Crystal & Symmetry & Functional & Result \\
\hline
W₉PbAs₂ & P4/mmm, tetragonal & r²SCAN & unit cell volume (Z = 1) 206.2 Å³ \\
Co₂AuCuSn₄ & P-3m1, trigonal & PET-OMat-S (machine-learned potential) & volume of the unit cell (8 atoms) 151.7 Å³ \\
YGeSi & Cmcm, orthorhombic & r2SCAN+rVV10 & cell volume V 247.7 Å³; number of formula units Z 4 \\
Sc6Sn2As & P-62m & r²SCAN & volume of the unit cell 201.5 Å³; number of formula units Z 1 \\
In₂PSb & R3m, rhombohedral & PBEsol & cell volume V (hexagonal axes) 715.8 Å³; number of formula units Z 6; volume per atom 29.83 Å³ \\
Ba₂MnPAs & Cmc2₁, orthorhombic & PBE & cell volume V 605.2 Å³; number of formula units Z 4; volume per atom 30.26 Å³ \\
Al₄Te₂SeS & P3m1, trigonal & PBE+D3(BJ) & unit cell volume 212.5 Å³; number of formula units Z 1; volume per atom 26.56 Å³ \\
Ni5CuIn9 & P31m & PET-OMat-S (machine-learned potential) & unit-cell volume 276.0 Å³; number of atoms in the cell 15 \\
SiBiSe₃ & P-31m, trigonal & rVV10 & unit cell volume (10 atoms) 282.9 Å³ \\
Ag₃Zn₃Ga₂ & P-6m2, hexagonal & MACE-MPA-0 (machine-learned potential) & unit cell volume 133.0 Å³; number of formula units Z 1 \\
Y5BTe2 & Pbam & r2SCAN+rVV10 & volume of the unit cell 422.2 Å³; number of atoms in the cell 16 \\
AlMoO₃ & R3m, rhombohedral & r2SCAN+U & unit cell volume (hexagonal axes) 158.1 Å³; number of formula units Z 3 \\
SrNb₄O₆ & P4/mmm, tetragonal & r²SCAN & cell volume 282.7 Å³; number of formula units Z 2 \\
Fr₃CsBr₄Cl₄ & Amm2, orthorhombic & PET-MAD-S 1.6 (machine-learned potential) & conventional cell volume 980.5 Å³; number of atoms in the cell 24 \\
FeSn₃ & Cmce, orthorhombic & PBE & unit cell volume (32 atoms) 704.3 Å³ \\
KLiTe & P4/nmm, tetragonal & HSE06+D3 & volume of the conventional unit cell 163.6 Å³; number of formula units Z 2 \\